Computed values

1. AgF<sub>2</sub> (space group P2<sub>1</sub>/c), +1% biaxial strain in the (001) plane: DFT (r2SCAN) minimum optical phonon frequency ω<sub>min</sub> at the Γ point (imaginary modes negative) 47.81 cm^-1
2. MgTe (space group R3m): r2SCAN+rVV10 and r2SCAN electron polaron coupling constant α 0.536, electron polaron stabilization energy 19 meV, electron polaron mass 0.21 mₑ, Fröhlich electron-phonon coupling parameter for holes 1.31, hole-polaron binding energy E<sub>b</sub> 48 meV, polaron-renormalised hole mass 1.8 mₑ
3. SrPdWO<sub>6</sub> (space group P312): DFT (r2SCAN) V/N 14 Å³/atom
4. RbCo<sub>2</sub>SnCl<sub>8</sub> (space group R-3): r2SCAN+U+rVV10 basal-plane hole effective mass 5.2 mₑ
5. amorphous Fe<sub>86</sub>P<sub>14</sub>: DFT (r2SCAN) (remark: a learned potential made the glass; some cells are partly ordered) harmonic c<sub>V</sub> at 500 K 0.460 kJ/(kg K), harmonic c<sub>V</sub> at 600 K 0.465 kJ/(kg K)
6. SbSe<sub>2</sub>, neutral point defect V<sub>Se</sub> in a sheet, 48-atom cell, Se-rich: MS0 (remark: doubtful: it includes the strain energy of another functional's geometry) E<sub>f</sub> -0.1 eV
7. C<sub>4</sub>H<sub>5</sub>I<sub>3</sub>O<sub>3</sub> (space group P-1), at 6 GPa: r2SCAN+D3(BJ) conduction-band effective mass 0.73 mₑ
8. Ruddlesden–Popper LiLaTiO<sub>4</sub>, at 300 K: DFT (r2SCAN) cubic anharmonic force as a percentage of the harmonic force at classical thermal displacements 14, four-phonon percentage of the total scattering rate of heat-carrying phonons 9, wave-like tunneling share of κ<sub>L</sub> in percent 12
9. (1 1 0) ZnBe<sub>3</sub>Se<sub>4</sub> surface (space group P-43m): DFT (r2SCAN) surface energy γ 0.5 J/m²
10. MnBr<sub>2</sub>Cl<sub>2</sub> (space group C2/c): r2SCAN+U+rVV10 maximum spin moment within an atomic sphere 3.79 μ_B
11. AgNiGaF<sub>6</sub> (space group P-31c): hybrid DFT (HSE06) largest sphere-integrated Ni moment magnitude 1.76 μ_B
12. Tl<sub>2</sub>CdSiS<sub>4</sub> (space group I-42m), on the lattice of Tl2CdGeS4: DFT (r2SCAN) reciprocal of the direction-averaged inverse hole effective mass 0.847 mₑ, Voigt–Reuss–Hill shear modulus 11.82 GPa, isotropic Young's modulus in the Voigt–Reuss–Hill (VRH) scheme 31.46 GPa, c<sub>11</sub> 48.91 GPa, c<sub>12</sub> 17.87 GPa
13. Ba<sub>2</sub>BiSbO<sub>6</sub> (space group C2/m), 121Sb nuclear gamma resonance (NGR) spectrum: DFT (r2SCAN) Sb isomer shift δ (vs. InSb) 7.48 mm/s, quadrupole coupling eQV_zz at the Sb site 0.11 mm/s, EFG V<sub>zz</sub> (Sb) -0.25 ×10²¹ V/m², electric field gradient asymmetry η at the antimony nucleus 0.53
14. BN, Fe migration by the interstitial mechanism, zinc-blende, charge 0, unpaired electrons: 2: RPA+ on HSE06's orbitals (remark: this method missed its lab check) E<sub>m</sub> (3D) 1.03 eV
15. YAu<sub>3</sub> (space group Fm-3m): DFT (r2SCAN) ω<sub>p</sub> 6.56 eV, root-mean-square Fermi velocity 8.44 ×10⁵ m/s, ρ<sub>0</sub> × λ 10.8 ×10⁻¹⁶ Ω m²
16. AgCuCdSiTe<sub>4</sub> (space group I-4), point defect Pm<sub>Cd</sub>: DD-RSH-CAM (remark: 4f levels left out) (+/0) defect level above the top of the valence band 1.19 eV, (+/0) defect level below the bottom of the conduction band 0.19 eV